Computed values

monoclinic Cs₅H₄Br (space group C2/m) was studied in r2SCAN+SOC, where its valence-band spin splitting equals 0.00 meV, its VB spin-splitting coefficient α equals 0.00 eV Å, its spin-orbit-induced spin splitting in the conduction band equals 0.00 meV and its spin-splitting coefficient α for conduction electrons equals 0.00 eV Å.
orthorhombic NiSiTe (space group Pca2₁) was studied in HSE06+SOC, where its S (undoped, 300 K) equals 36 uV/K, its S (undoped, 600 K) equals 61 uV/K and its S (undoped, 900 K) equals 70 uV/K.
orthorhombic NbO(PO₄) (space group Pna2₁) (for T = 300 K) was studied in DFT-r2SCAN, where its median v_g of heat-carrying phonons equals 2.4 km/s.
hexagonal LaZn₃As₃ (space group P6₃/mmc) was studied in DFT-r2SCAN, where its calculated band gap E_g equals 0.36 eV.
Within DFT-r2SCAN, tetragonal BaAuZnGa₂ (space group I4̄m2) is found to have a bare Drude plasma energy of 4.89 eV, a lowest principal unscreened plasma frequency of 4.76 eV, a lowest plasmon energy of 11.21 eV, a plasmonic figure of merit −ε′/ε″ at 633 nm of 0.09, a solar absorptivity of the opaque material of 38 % and a fraction of daylight transmitted by a 10-nm-thick film of 25 %.
Within MACE-MPA-0 (machine-learned potential), rhombohedral AuAgCu₂In (space group R3m) is found to have a mean atomic volume of 17.1 A^3/atom.
Within DFT-r2SCAN, tetragonal Zr₂Ni₄AlSi₃ (space group P4̄m2) is found to have a Zr 4d contribution to N(E_F) in states per eV per Zr atom of 0.67, a Ni 3d contribution to N(E_F) in states per eV per Ni atom of 0.45, an Al 3p contribution to N(E_F) in states per eV per Al atom of 0.17 and a Si 3p contribution to N(E_F) in states per eV per Si atom of 0.22.
tetragonal AgAlGeO₄ (space group I4̄) (for T = 300 K) was studied in DFT-r2SCAN, where its κ_ph equals 3.0 W/m·K, its isotopically pure κ_ph equals 3.0 W/m·K, its lattice thermal conductivity κ_L for 100 nm grains equals 2.2 W/m·K, its thermal diffusivity α (lattice only) equals 1.4 mm²/s, its volumetric heat capacity at constant volume equals 2.10 MJ/(m³ K) and its heat-capacity-weighted phonon–phonon linewidth in per cent of frequency equals 3.1.